DFT results

Crystal & Space group & Case & Method & Remark & Result \\
\hline
CsAuC₂ & P4/mmm & - & r2SCAN shifted to the HSE06 gap with spin–orbit coupling & - & refractive index perpendicular to the c axis at 589 nm 1.75; refractive index n in the crystallographic c direction at λ = 589 nm 2.68 \\
Sc₃AsP₂ & P3̄m1 & - & DFT (r2SCAN) & - & average Bader charge of Sc 1.70 e; average Bader charge of As -1.63 e; average Bader charge of P -1.73 e \\
CuZnScSe₃ & Cm & using the CuZnGaSe₃ cell parameters & HISS & - & theoretical E_gap 2.5 eV \\
magnesium aluminum oxide spinel & - & Pr at the Mg position & r2SCAN with HSE06 band edges & further charges may be stable & free-to-bound emission linewidth at room temperature (hole capture in charge state 0) 0.73 eV \\
Sr2Ta2O7 & Cmcm & Ta 4f core level, reference: tantalum, in space group 229 & DFT (r2SCAN) & - & binding energy relative to the valence band maximum 23.56 eV; core-level ΔE_b 1.96 eV; initial-state contribution to the core-level shift -0.01 eV; core-level shift due to final-state effects 1.97 eV \\
monoclinic Gd₂MoO₆ & - & - & DFT (r2SCAN) & - & modulus of rigidity (G) 55 GPa; Young's modulus of elasticity 142 GPa \\
CsIn₅Te₈ & C2/m & - & r2SCAN+rVV10 & - & convex hull distance ΔE_hull 26 meV atom⁻¹; cohesive energy of the solid 2.97 eV atom⁻¹; mass density 5.89 g/cm³; heat of formation with spin-orbit effects included -0.534 eV atom⁻¹ \\
PbPo & Fm-3m & (110) surface, 13.9 Å film & DFT (r2SCAN) & - & surface electron affinity 4.0 eV \\
BaRhF₆ (barium hexafluororhodate(IV)) & R3̄m & - & DFT (r2SCAN) & - & convex hull distance ΔE_hull 0.0 meV atom⁻¹; cohesive energy of the solid 4.35 eV atom⁻¹; mass density 5.06 g/cm³ \\
TaRhGe & Pnma & - & DFT (r2SCAN) & - & average Bader charge of Ta 1.32 e; average Bader charge of Rh -0.84 e; average Bader charge of Ge -0.47 e \\
AgBiSnS₃ & P2₁/m & - & r2SCAN with spin–orbit coupling & The undoped crystal's own electrons and holes change the coefficient by 10 μV/K or more up to 10¹⁸ per cm³ at 900 K, and the second set's often at heavier doping and lower temperature too. Those values hang on the gap, and on giving electrons and holes the same relaxation time. r2SCAN usually makes a gap too narrow. HSE06 gives these bands a gap of 1.23 eV & S (undoped, τ ∝ 1/DOS, 600 K) 94 μV K⁻¹ \\
Ba₂ZnHfS₅ & Cmc2₁ & n-type carriers & HSE06 with spin–orbit coupling & - & S at carrier concentration 1e+18 cm⁻³ and T = 600 K -551 μV K⁻¹; S at carrier concentration 1e+19 cm⁻³ and T = 600 K -354 μV K⁻¹; S at carrier concentration 1e+20 cm⁻³ and T = 600 K -168 μV K⁻¹; S at carrier concentration 1e+21 cm⁻³ and T = 600 K -33 μV K⁻¹ \\
CdI2-type cobalt iodide & - & - & r2SCAN+D4 & - & atomic volume 31 Å³/atom \\
ZrIr2 & Fd-3m & - & DFT (r2SCAN) & - & lightness in the CIE L*a*b* color space 87; color coordinate a* -4; b* coordinate in CIELAB colour space 1; CIELAB chroma C* 4 \\
LiGaOS & Pmc2₁ & - & DFT (r2SCAN) & - & splitting of the top two valence bands 0.00 eV \\
Zn₂SnTe₄ & P4̄2m & - & r2SCAN+rVV10 & - & zinc electric field gradient (V_zz) -0.53 ×10²¹ V/m²; asymmetry parameter η of the Zn EFG tensor 0.27; size of the Zn NMR quadrupolar coupling C_Q 1.56 MHz; Zn NQR frequency ν_NQR (highest line) 0.462 MHz; tin electric field gradient (V_zz) -0.15 ×10²¹ V/m²; asymmetry parameter η of the Sn EFG tensor 0.00 \\
ScHfCu₂Ge₂ & P3m1 & - & DFT (r2SCAN) & - & C11 241 GPa; C12 85.6 GPa; C13 78.8 GPa; C33 176 GPa; C44 87.7 GPa; C14 1.2 GPa \\
MnTaO₄ & P1̄ & - & r2SCAN+U & - & highest phonon frequency ω_max 827 cm^-1; maximum ω_LO(Γ) 827 cm^-1; mean vibrational frequency 382 cm^-1; Debye temperature Θ_D based on the mean phonon frequency ⟨ω⟩ 732 K; width of the widest forbidden frequency range between phonon bands 9 cm^-1; zero-point energy 71.0 meV atom⁻¹ \\
wurtzite MgSe & P63mc & -2.4% biaxial strain in the (10-10) plane & PET-MAD-S 1.6 (machine-learned potential) & - & atomic volume 26 Å³/atom \\
ordered Cd₀.₅Zn₀.₅Te & Cm & - & r2SCAN and r2SCAN+rVV10 & signs depend on the cell's orientation & ionic contribution to the Pockels coefficient r11 -0.42 pm/V; ionic contribution to the Pockels coefficient r42 0.51 pm/V; ionic contribution to the Pockels coefficient r23 0.25 pm/V; ionic contribution to the Pockels coefficient r31 0.27 pm/V; ionic contribution to the Pockels coefficient r53 0.21 pm/V; ionic contribution to the Pockels coefficient r33 -0.22 pm/V \\
Rb2V3F8 & C2/m & - & hybrid DFT (HSE06) & - & highest V on-site moment magnitude within atom-centered spheres 2.27 μB \\
LaBiCu2O2S2 & P4mm & N on S's site, site 1a at 0 0 0.51 & DD-RSH-CAM & - & acceptor ionization energy (0/-) 0.97 eV; E_CBM - E(0/-) 0.79 eV \\
Hf₅SnSb₂ & I4/mcm & - & DFT (r2SCAN) & - & unscreened plasma energy of the conduction electrons 2.32 eV; minimum principal-axis bare plasma energy ħω_p,min 1.85 eV; lowest plasmon energy 17.86 eV; solar absorptivity of the opaque material 47 %; T_vis of a 10 nm film 30 %; spectral extent of optical hyperbolicity 0.00 eV \\
TiMnCoGa & Pmmm & - & DFT (r2SCAN) & - & bare plasma frequency ω_pl 1.91 eV; √⟨v_F²⟩ 2.66 ×10⁵ m/s; ρ·λ 38.4 ×10⁻¹⁶ Ω m²; smallest principal plasma frequency 1.64 eV; largest intraband plasma frequency 2.22 eV; ρλ product along the best axis 29.4 ×10⁻¹⁶ Ω m² \\
Na6OTe2 & Fm-3m & - & DFT (PBEsol) & - & atomic volume 25 Å³/atom \\
Sr₄Zn₃Si & Pmm2 & - & DFT (r2SCAN) & - & spectral extent of optical hyperbolicity 0.00 eV; average interband ε₂ between 800 and 2500 nm 28 \\
YNbPt₆ & P4/mmm & - & DFT (r2SCAN) & - & density of electronic states at ε_F 0.17 per eV per atom \\
BaPt₂InSn & P4/nmm & - & DFT (r2SCAN) & - & interband imaginary permittivity ε″ at 0.5 eV 56; interband imaginary permittivity ε″ at 0.75 eV 41; interband imaginary permittivity ε″ at 1 eV 41; interband imaginary permittivity ε″ at 1.25 eV 36; interband imaginary permittivity ε″ at 1.5 eV 24; interband imaginary permittivity ε″ at 2 eV 12 \\
Mg2AlCr3S8 & R-3m & - & DFT (r2SCAN) & - & formation energy per atom -1.3 eV atom⁻¹ \\
C₅H₈N₂O₅ & P1̄ & - & r2SCAN+rVV10 shifted to the HSE06 gap & - & long-wavelength refractive index 1.62; clamped-ion dielectric permittivity ε(∞) 2.62; real part of the complex refractive index at 589 nm 1.63; optical anisotropy Δn in the long-wavelength limit 0.183; optical birefringence at 589 nm 0.191; Abbe no. 57 \\
Ga3AlP3N & Pmm2 & - & mBEEF & doubtful: it includes the strain energy of another functional's geometry & formation energy per atom -0.5 eV atom⁻¹ \\
Si(001)/TaSi₂(101̄0) heterointerface with As atoms occupying Si sites & - & areal density 1.12 × 10¹⁴ cm⁻² & DFT (r2SCAN) & an idealized interface; this method failed its lab check & n-type SBH 0.43 eV; hole barrier height 0.35 eV \\